Computed values

Pb4O2F2IBr (Cmm2, orthorhombic) by HSE -> cell volume V (20 atoms) 470.2 Å³
Ag3GeTe4 (Pm-3m, cubic) by r2SCAN+rVV10 -> volume of the conventional unit cell 196.4 Å³, number of formula units Z 1
W6C5 (C2/m, monoclinic) by SevenNet-0 (machine-learned potential) -> cell volume V 245.4 Å³, number of atoms in the cell 22
La6MgInC2 (P4/mmm, tetragonal) by SevenNet-0 (machine-learned potential) -> volume of the conventional unit cell (10 atoms) 291.2 Å³
Cr3C (Immm, orthorhombic) by r²SCAN -> volume of the unit cell (Z = 2) 81.35 Å³
Ti3Cu16O (P-3) by r²SCAN -> unit cell volume 476.0 Å³, number of formula units Z 2
Ag2HgSiO4 (I-4, tetragonal) by LDA -> cell volume (16 atoms) 203.4 Å³, volume per atom 12.71 Å³
NaB7N7(H2PO2) (P-1) by r2SCAN+rVV10 -> cell volume 402.8 Å³, number of formula units Z 2
Ti6Al2N (Fm-3m, cubic) by MS-PBEl -> cell volume V 550.4 Å³, number of atoms in the cell 36, volume per atom 15.29 Å³
Ti2SnC (R3m, rhombohedral) by GGA-PBEsol -> unit cell volume (hexagonal axes) 174.9 Å³, number of atoms in the cell 12
TaTi2N3 (P31m, trigonal) by HSE -> cell volume V 147.4 Å³, number of formula units Z 2
Ge2Sb2Te5 (Cm, monoclinic) by PET-OMat-S (machine-learned potential) -> unit cell volume (Z = 2) 581.1 Å³, volume per atom 32.28 Å³
PbHg2ZnS4 (I-42m, tetragonal) by HSE -> conventional cell volume (Z = 2) 419.9 Å³, volume per atom 26.25 Å³
MgZnCo4O8 (F-43m, cubic) by PBEsol+U -> volume of the conventional unit cell 512.5 Å³, number of atoms in the cell 56, volume per atom 9.151 Å³
TiPd3 (I4/mmm, tetragonal) by PET-OMat-S (machine-learned potential) -> cell volume V 121.4 Å³, number of formula units Z 2, volume per atom 15.18 Å³
MgCd2As2 (I41/acd, tetragonal) by r²SCAN -> unit cell volume (160 atoms) 4008 Å³, volume per atom 25.05 Å³